Simulation summary

crystal	space group	theory	remark	result
Tl2InSb	P4/nmm	r2SCAN	-	total spin moment per formula unit 0.00 μB
Sn2SrTeSe2	P-3m1	r2SCAN+rVV10	-	total magnetic moment per formula unit 0.00 μB
RbUS2O8	P6_3/mmc	r2SCAN+U	-	net magnetic moment 3.0 μB per formula unit
potassium triselenide	Cmc2_1	r2SCAN+rVV10	-	net moment 0.00 μB/formula unit
Sn5Ga2S11	P-3m1	r2SCAN	-	total spin moment per formula unit 0.00 μB
BiPtPd	I4/mmm	PBE	-	total magnetic moment per formula unit 0.00 μB
V2NiBiO8	P-3m1	r2SCAN+U	-	net magnetic moment 3.0 μB/formula unit
Nb4B7	P-6m2	r2SCAN	-	total magnetic moment 0.00 μB per formula unit
VLi6RbO6	R-3m	r2SCAN	-	total spin moment 0.00 μB per formula unit
cubic cesium potassium antimonide	-	r2SCAN+rVV10	-	total spin moment 0.00 μB per formula unit
Er2CF2	P-3m1	HSE06	another spin order may be lower	magnetic moment 6.00 μB per formula unit
Rb2NiBr5	I4mm	PBE0-1/3	-	net moment 1.00 μB/formula unit
CrRbSe2O8	P-3	TASK	other calculations of this phase find no net moment	magnetic moment 3.0 μB per formula unit
manganese(II) bromide	C2/m	HSEsol	-	total magnetic moment 0.00 μB per formula unit
Sr2CoMoO6	P-1	r2SCAN+U	-	net moment per formula unit 0.00 μB
silicon monoselenide	C2	r2SCAN+rVV10	-	total magnetic moment per formula unit 0.00 μB
CaFe2O4-type TiFeLiO4	-	r2SCAN+U	-	total spin moment per formula unit 0.00 μB
InRbBr2	P4/mmm	r2SCAN+rVV10	-	magnetic moment 0.00 μB per formula unit
RhNb2Ti5	Fmm2	r2SCAN	-	total spin moment per formula unit 0.00 μB
ScMo2GaB4	P-6m2	r2SCAN	-	total spin moment per formula unit 0.00 μB
Mn3CoB4	Imm2	r2SCAN	-	magnetic moment per formula unit 7.4 μB
Rh3V2O10	P42/mnm	r2SCAN	the magnetic order is undecided	total magnetic moment 1.00 μB per formula unit
Y4SiTe4	I4/m	r2SCAN	the magnetic order is undecided	total spin moment 0.34 μB per formula unit
C14H24N2NiO15P4	C2/c	optB86b-vdW+U	another spin order may be lower	net magnetic moment 2.00 μB per formula unit
Ag3Ta3O6(BO3)2	P-62m	r2SCAN	-	magnetic moment 0.00 μB/formula unit
AlRuBi2O6	R-3	TM	another spin order may be lower	total spin moment 1.0 μB per formula unit
Tc2ThSi2	I4/mmm	PBE	-	magnetic moment 0.00 μB per formula unit
MnCu2SiS4	I-42m	LDA+U+SOC	other calculations of this phase find no net moment	magnetic moment 5.00 μB/formula unit
blythite (Mn5Si3O12)	-	r2SCAN0	-	magnetic moment 23.0 μB per formula unit
IrRhP	F-43m	r2SCAN	-	total spin moment per formula unit 0.00 μB
Sc2YN3	P-3m1	r2SCAN	-	magnetic moment 0.00 μB/formula unit
Co2SrGeO6	P6_3/m	r2SCAN+U	-	total magnetic moment 0.00 μB per formula unit